Simulation summary

Q: What does r2SCAN+rVV10 give for C19H17N3 [P-1]?
A: The occupation n_2p per C atom is 2.8, the barycentre of the filled part of the C 2p band referenced to the valence band edge E_v is -5.48 eV, the occupation n_1s per H atom is 0.7, the barycentre of the filled part of the H 1s band referenced to the valence band edge E_v is -6.44 eV, the occupation n_2p per N atom is 3.2 and the barycentre of the filled part of the N 2p band referenced to the valence band edge E_v is -4.72 eV.

Task: estimate the r²SCAN result for Mg5ZnGa4 [P4/mmm, No. 123].
Answer: reflectivity (450 nm) 69 %, reflectivity (550 nm) 75 %, reflectivity (633 nm) 93 % and reflectivity (650 nm) 94 %

Task: estimate the HSE06 result for the cubic GaSb(110)/tetragonal CdZnTe2(100) [zincblende (110)] heterojunction, lattice match 3 (remark: this method missed its lab check).
Answer: valence-band edge of the film above that of the substrate 0.74 eV and conduction-band edge of the film above that of the substrate -0.14 eV

Task: estimate the r2SCAN+U result for Bi2NiO6 [P321, No. 150].
Answer: heat of formation -1.05 eV atom⁻¹

Experimentally, PbO (P4/nmm) has a band gap of 1.92 eV (α-PbO litharge, tetragonal).
Task: estimate the HSE06+D3(BJ) result for tetragonal PbO.
Answer: theoretical E_g 1.95 eV

Task: estimate the r²SCAN result for Al4Se4TeS [Pmm2, No. 25] (-3% (100) biaxial strain).
Answer: V/N 26.7 Å³ per atom

Task: estimate the r²SCAN result for Y2AgSe [Cmcm].
Answer: elastic constant C11 111 GPa, elastic constant C12 35.1 GPa, elastic constant C13 75.1 GPa, elastic constant C22 148 GPa, elastic constant C23 46.2 GPa and elastic constant C33 113 GPa

Task: estimate the r²SCAN result for Zr2RhAl3 [R-3m].
Answer: ε_2 at 3 eV excluding the intraband (Drude) term 9.6 and ε_2 at 5 eV excluding the intraband (Drude) term 9.4

Q: What does r2SCAN+rVV10 give for Fr3KCl4 [Cmmm]?
A: The V_zz(K) is 0.52 ×10²¹ V/m², the quadrupole asymmetry parameter for potassium is 0.12, the magnitude of the K quadrupole coupling constant is 0.760 MHz and the highest-frequency K NQR line is 0.381 MHz.

Task: estimate the r²SCAN result for ZnGaAlO4 [Imma] (at 600 K).
Answer: grain-interior phonon thermal conductivity parallel to a at 100 nm grain size 7.2 W/mK, lattice thermal conductivity along the b axis within a single 100 nm grain 6.5 W/mK and lattice thermal conductivity along the c axis within a single 100 nm grain 5.9 W/mK

Task: estimate the r2SCAN+U result for Li3Ca2MoO6 [C2/m, No. 12].
Answer: energy above the convex hull 61 meV atom⁻¹ and calculated density 3.59 g/cm3

Task: estimate the r²SCAN result for a selenium dopant on a tellurium site (Se_Te) (next to 6 Pb) in Pb2SnSTe2 [P3m1, No. 156] (1 out of 8).
Answer: cell parameter a 4.437 angstrom and ⟨d_NN⟩ (dopant site, 6-fold coordination) 3.145 angstrom

Task: estimate the r²SCAN result for MnNiRhZn [F-43m, No. 216].
Answer: density of states at the Fermi level 0.35 per eV per atom

Q: What does r²SCAN give for SrSnSi [C2/m, No. 12]?
A: The density of states at the Fermi level is 0.11 per eV per atom.

Q: What does r²SCAN give for Y5Zn4Ga [P4/mmm, No. 123]?
A: The reflectance dip wavelength is 400 nm and the reflectivity at the dip is 50 %.

Task: estimate the r²SCAN result for Sr2Pt3 [Cmce, No. 64].
Answer: elastic constant C11 170 GPa, elastic constant C12 62.3 GPa, elastic constant C13 74.7 GPa, elastic constant C22 110 GPa, elastic constant C23 72.1 GPa and elastic constant C33 127 GPa

Task: estimate the r²SCAN result for La2SbO2 [I4/mmm, No. 139].
Answer: avg. Bader charge (La) 1.98 e, avg. Bader charge (Sb) -1.25 e and avg. Bader charge (O) -1.35 e

Task: estimate the HSE06 result for Mn3VI8 [R-3m, No. 166].
Answer: theoretical minimum vertical gap between the valence and conduction bands 3.14 eV and bandgap calculated with spin–orbit coupling (SOC) 2.99 eV

Q: What does DD-RSH-CAM give for a native beryllium interstitial (Be_i) in MgBe2Te3 [Cc, No. 9] (remark: further charges may be stable)?
A: The (2+/0) level relative to the valence band maximum is 1.95 eV, the (2+/0) level's depth below the conduction band minimum is 1.14 eV, the (0/2-) level relative to the valence band maximum is 2.37 eV and the (0/2-) level's depth below the conduction band minimum is 0.72 eV.

Q: What does HSE06 + SOC give for electrons in LaYO2Se [P21/m]?
A: The maximum power factor divided by relaxation time at 300 K is 7.8 ×10¹⁰ W/(m K² s), the maximum power factor divided by relaxation time at 600 K is 24 ×10¹⁰ W/(m K² s) and the maximum power factor divided by relaxation time at 900 K is 42 ×10¹⁰ W/(m K² s).

Q: What does r²SCAN give for Cu3AsSe3S [R3m, No. 160] (under 1 GPa pressure)?
A: The minimum optical phonon frequency ω_min at the Γ point (imaginary modes negative) is 63.03 1/cm.

Q: What does MGGAC give for LiHSe [Ama2]?
A: The theoretical minimum direct energy gap is 3.725 eV.

Task: estimate the r2SCAN+rVV10 result for cubic HfRu(100)/tetragonal Ir3Si(001).
Answer: W_sep 5.75 J m⁻², minimum interfacial distance 2.66 angstrom and contact potential -1.14 eV

Task: estimate the r²SCAN result for CaAu2P4 [I4/mmm, No. 139].
Answer: electronic density of states near the Fermi level (within about 0.2 eV) 0.302 states/eV per atom

Task: estimate the r2SCAN+U+rVV10 result for TlMoCl6 [R-3m, No. 166].
Answer: depth of the opposite-spin VBM below the overall VBM 0.44 eV and onset of opposite-spin states above the bottom of the conduction band 0.76 eV

Q: What does r²SCAN give for NiCu [I41/amd]?
A: The density of states at the Fermi level is 1.07 per eV per atom.

Q: What does r2SCAN+rVV10 give for YZrSb [I4/mmm, No. 139]?
A: The Y 4d projected DOS at the Fermi level (states/eV per Y atom) is 1.27, the Zr 4d projected DOS at the Fermi level (states/eV per Zr atom) is 1.11, the Sb 5s projected DOS at the Fermi level (states/eV per Sb atom) is 0.009 and the Sb 5p projected DOS at the Fermi level (states/eV per Sb atom) is 0.083.

Task: estimate the PBEsol result for the (100) surface of In2GaTe3 [I4/mmm, No. 139] (8.6 Å thick).
Answer: surface formation energy 0.30 J m⁻²

Q: What does r²SCAN give for ZrTiNi2 [Amm2, No. 38]?
A: The ε_2 at 3 eV excluding the intraband (Drude) term is 18 and the ε_2 at 5 eV excluding the intraband (Drude) term is 9.0.

Q: What does r2SCAN+rVV10 give for trigonal Zr5Te6(10-11)/fcc Pd(100)?
A: The W_sep is 2.54 J m⁻², the minimum interfacial distance is 2.46 angstrom and the contact potential is -1.11 eV.

Task: estimate the r²SCAN result for Sr5Ca4Mg2 [Pbam].
Answer: V_zz(Mg) 0.78 ×10²¹ V/m², quadrupole asymmetry parameter for magnesium 0.26, magnitude of the Mg quadrupole coupling constant 3.75 MHz and highest-frequency Mg NQR line 1.11 MHz

Task: estimate the r2SCAN+rVV10 result for GdCBr [C2/m, No. 12].
Answer: mean Gd Bader volume 16.6 Å^3, mean C Bader volume 14.0 Å^3 and mean Br Bader volume 35.6 Å^3